DFT results

Compound & Symmetry & Functional & Remark & Result \\
\hline
ludwigite (Mg$_{2}$FeO$_{5}$B) & - & r2SCAN+U & - & unit cell volume 343.1 Å³; number of formula units Z 4 \\
titanium platinum silicide (TiPtSi) & F$\bar{4}$3m & DFT (PBE) & - & unit cell volume (Z = 4) 204.9 Å³; volume per atom 17.08 Å³ \\
intermetallic Ti$_{2}$CuAl$_{3}$ & P2/m & SevenNet-l3i5 (machine-learned potential) & - & unit cell volume 91.33 Å³; number of atoms in the cell 6 \\
Ni$_{3}$Ta$_{3}$B$_{2}$P & P$\bar{6}$ & DFT (PBE) & - & unit cell volume (9 atoms) 106.1 Å³ \\
CdCl2-type CoCl$_{2}$ & R$\bar{3}$m & DFT (PBEsol) & - & unit cell volume (hexagonal axes, Z = 3) 183.7 Å³ \\
β-Mo$_{2}$SmRbO$_{8}$ & - & r2SCAN meta-GGA & - & unit cell volume (Z = 4) 802.6 Å³ \\
Ag2 Ga1 Sc1 Se4 & I-4 & HSE06 hybrid DFT & - & unit cell volume (Z = 2) 424.7 Å³ \\
Sn$_{3}$Mg$_{2}$S$_{4}$Se & Imm2 & PET-OMat-S (machine-learned potential) & - & unit cell volume 461.7 Å³; number of atoms in the cell 20 \\
ordered Sr$_{0.5}$Ca$_{0.5}$MgO$_{4}$ & P$\bar{1}$ & DFT (PBEsol) & - & unit cell volume (12 atoms) 137.6 Å³ \\
W3Mo5N8 & P-3m1 & PET-OMAD-S (machine-learned potential) & doubtful: the cells may differ in a second way, such as a distortion that only some of them made, so their differences needn't come from the stated change & unit cell volume 157.7 Å³; number of formula units Z 1; volume per atom 9.856 Å³ \\
HfCoSi & Pnma & vdW-DF2 & - & unit cell volume (Z = 4) 182.4 Å³ \\
intermetallic Ti$_{4}$V & I4/m & PET-MAD-S 1.6 (machine-learned potential) & doubtful: it relaxed to a cell whose proportions differ from the given one's by over 8% & unit cell volume 165.4 Å³; number of atoms in the cell 10 \\
Pt$_{2}$PdMgN$_{3}$F$_{3}$ & Pm & DFT (PBE) & - & unit cell volume (Z = 1) 137.5 Å³ \\
R8 Si & R-3 & DFT (PBE) & - & unit cell volume (hexagonal axes) 437.1 Å³; number of atoms in the cell 24; volume per atom 18.21 Å³ \\
intermetallic NiPt$_{2}$Zn & P4/mmm & r2SCAN meta-GGA & - & unit cell volume (Z = 1) 54.52 Å³ \\
In$_{2}$CS & P3m1 & DFT (PBE) & - & unit cell volume 85.77 Å³; number of atoms in the cell 4 \\
zinc cadmium sulfide (Zn$_{2}$CdS$_{3}$) & Cmc2$_{1}$ & DFT (PBEsol) & - & unit cell volume 500.4 Å³; number of formula units Z 4; volume per atom 20.85 Å³ \\
intermetallic LaAu$_{2}$Sn$_{2}$ & P2$_{1}$/m & PET-OMat-S (machine-learned potential) & - & unit cell volume 250.4 Å³; number of atoms in the cell 10 \\
Ba2MnInF9 & P21 & PBE+U & - & unit cell volume (26 atoms) 442.3 Å³ \\
palladium copper gallium phosphide (Pd$_{4}$CuGaP) & P4/mmm & r2SCAN+D3(BJ) & - & unit cell volume 98.81 Å³; number of formula units Z 1 \\
Ag3Au2CuSn6 & R-3 & DFT (PBEsol) & - & unit cell volume (hexagonal axes, 36 atoms) 787.1 Å³ \\
Ni$_{15}$ZnSi$_{8}$O$_{32}$ & C2/m & r2SCAN+U & - & unit cell volume (112 atoms) 1048 Å³ \\
intermetallic Zr$_{2}$CrMn$_{2}$Fe & C2/m & DFT (PBEsol) & doubtful & unit cell volume 168.4 Å³; number of atoms in the cell 12 \\
intermetallic Ni$_{3}$Cu & Pnma & r2SCAN meta-GGA & - & unit cell volume 171.5 Å³; number of formula units Z 4 \\
zinc blende CdS & F$\bar{4}$3m & r2SCAN+D3(BJ) & - & unit cell volume 199.7 Å³; number of atoms in the cell 8 \\
Sr6CeO8 & Fm-3m & r2SCAN meta-GGA & - & unit cell volume 1086 Å³; number of atoms in the cell 60 \\
intermetallic Y$_{3}$Sn$_{2}$ & P4/mbm & r2SCAN meta-GGA & - & unit cell volume (Z = 2) 285.5 Å³ \\
BaAuO2 & P63/mmc & r2SCAN meta-GGA & - & unit cell volume 186.0 Å³; number of formula units Z 2; volume per atom 23.25 Å³ \\
strontium magnesium tin sulfide (SrMgSnS$_{4}$) & Ama2 & r2SCAN+rVV10 & - & unit cell volume (28 atoms) 707.0 Å³ \\
MoSiC$_{2}$ & P3m1 & DFT (PBEsol) & - & unit cell volume (12 atoms) 137.3 Å³ \\
intermetallic FeCu$_{2}$Pt & P4/mmm & r2SCAN meta-GGA & - & unit cell volume 51.30 Å³; number of formula units Z 1; volume per atom 12.83 Å³ \\
ordered FrRb$_{2}$I$_{0.5}$Br$_{2.5}$ & C2/m & r2SCAN meta-GGA & - & unit cell volume (24 atoms) 1113 Å³; volume per atom 46.36 Å³ \\